formula, space group, case, method, V/N [Å3/atom]
MnAl, P4/mmm, -2.25% uniaxial strain along [001], DFT-r2SCAN, 13